Crystal	Symmetry	Theory	Result
Zn3HgCd6S2Te8	P1, #1	r²SCAN	unit cell volume (20 atoms) 618.7 Å³; volume per atom 30.94 Å³
copper mercury oxide (CuHgO2)	C2/m, #12	r2SCAN+U	volume of the conventional unit cell (8 atoms) 110.8 Å³; volume per atom 13.85 Å³
LiMg6CrO8	Fm-3m	HSE06	cell volume 585.0 Å³; number of formula units Z 4
VZrPt2S8	P3m1	rev-vdW-DF2	cell volume 229.3 Å³; number of formula units Z 1; volume per atom 19.11 Å³
α-BaZrP2O8	-	HSE06	unit cell volume (24 atoms) 364.4 Å³
intermetallic Be2Ru	P6_3/mmc, #194	r²SCAN	unit cell volume (Z = 4) 113.5 Å³; volume per atom 9.460 Å³
intermetallic Ti2CuSn	P4/mmm, #123	HSE12s	unit-cell volume 66.55 Å³; number of atoms in the cell 4; volume per atom 16.64 Å³
gallium tin telluride (Ga2SnTe4)	C2/m, #12	PBEsol	cell volume V (Z = 2) 404.3 Å³; volume per atom 28.88 Å³